DFT results

## Zn7FeScO10 (No. 6)
r2SCAN+U results
net magnetic moment: 0.00 μB/formula unit

## Co6PbSb (No. 123)
DFT (PBE) results
remark: another spin order may be lower
net magnetisation: 5.58 μB per formula unit

## LiMgMn2GeAs (P4/nmm)
DFT (r2SCAN) results
magnetic moment: 0.00 μB/formula unit

## Cs2RbLiSn4 (No. 63)
DFT (r2SCAN) results
total magnetic moment per formula unit: 0.00 μ_B